First-principles data

According to r2SCAN, La2Pd3Si5 (Ibam) has a shear modulus of 67 GPa and a Young's modulus of 171 GPa.
According to r2SCAN, NaLuMo₂O₈ (I-4) has an electrons per atom (filled shells, Lu 5d) of 1.1, a band centre from the valence band top (filled shells, Lu 5d) of -3.14 eV, an electrons per atom (filled shells, Lu 4f) of 14, a band centre from the valence band top (filled shells, Lu 4f) of -2.00 eV, an electrons per atom (filled shells, Mo 4d) of 3.4 and a band centre from the valence band top (filled shells, Mo 4d) of -3.97 eV.
At the HSE06 with spin–orbit coupling level, LaAlGe (I4₁md) shows a undoped conductivity over relaxation time (a, 300 K) of 40 ×10¹⁸ per Ω m s, a undoped conductivity over relaxation time (a, 600 K) of 55 ×10¹⁸ per Ω m s, a undoped conductivity over relaxation time (a, 900 K) of 75 ×10¹⁸ per Ω m s, a undoped conductivity over relaxation time (c, 300 K) of 25 ×10¹⁸ per Ω m s, a undoped conductivity over relaxation time (c, 600 K) of 35 ×10¹⁸ per Ω m s and a undoped conductivity over relaxation time (c, 900 K) of 49 ×10¹⁸ per Ω m s.
According to HSE06, a vacancy–carbon defect pair (V_{B}–C_{B}) in BN (F-43m) (remark: shallow levels aren't counted) has a highest stable charge of 1 e and a lowest stable charge of -2 e.